Simulation summary

Lu₆WO₁₂ (R-3) / r2SCAN / high-frequency dielectric constant ε_∞ 4.39 / lattice contribution to the permittivity ε_latt 19.3 / index of refraction 2.10 / Δn 0.045 / below-bandgap Fresnel reflectance 0.125 / electronic part of the polarisability (α_el) 30.7 Å³ per formula unit
CsHg₅Cl₁₁ (C2/m) / r²SCAN and r²SCAN+rVV10 / high-frequency dielectric constant ε_∞ 3.45 / lattice contribution to the permittivity ε_latt 8.48 / index of refraction 1.86 / Δn 0.173 / below-bandgap Fresnel reflectance 0.090 / electronic part of the polarisability (α_el) 50.6 Å³ per formula unit
Zn2GeF8 (C2/m) / HSE06 / high-frequency dielectric constant ε_∞ 2.25 / index of refraction 1.50 / Δn 0.013 / below-bandgap Fresnel reflectance 0.040 / electronic part of the polarisability (α_el) 8.77 Å³ per formula unit
MgInBr3 (Pnma) / r²SCAN and r²SCAN+rVV10 / high-frequency dielectric constant ε_∞ 4.53 / lattice contribution to the permittivity ε_latt 14.5 / index of refraction 2.13 / Δn 0.058 / below-bandgap Fresnel reflectance 0.130 / electronic part of the polarisability (α_el) 18.2 Å³ per formula unit
CrSnF₄ (C2/c) / r²SCAN+U and HSE06 (remark: has imaginary modes) / high-frequency dielectric constant ε_∞ 3.01 / index of refraction 1.74 / Δn 0.039 / below-bandgap Fresnel reflectance 0.072 / electronic part of the polarisability (α_el) 8.41 Å³ per formula unit / wavenumber of the highest-lying longitudinal polar phonon 515 cm⁻¹
Sr2YCu2GaO7 (Ima2) / HSE06 / high-frequency dielectric constant ε_∞ 4.12 / index of refraction 2.03 / Δn 0.144 / below-bandgap Fresnel reflectance 0.116 / electronic part of the polarisability (α_el) 20.4 Å³ per formula unit
Lu(OH)₂Cl (Pnma) / r²SCAN and r²SCAN+rVV10 / high-frequency dielectric constant ε_∞ 3.37 / lattice contribution to the permittivity ε_latt 5.87 / index of refraction 1.84 / Δn 0.061 / below-bandgap Fresnel reflectance 0.087 / electronic part of the polarisability (α_el) 7.09 Å³ per formula unit
AlSb (F-43m) / BLYP / high-frequency dielectric constant ε_∞ 12.3; vs lab value: electronic permittivity = 10.24 (zincblende, from refractive index)